First-principles data

Compound; Space group; Functional; Result
MnGaCr2Te6; R3; r2SCAN+rVV10; magnetic moment per formula unit 10.0 μB
Bi₂Ga₃Te₆; #164; r2SCAN+rVV10; total moment μ_tot 0.00 μB per formula unit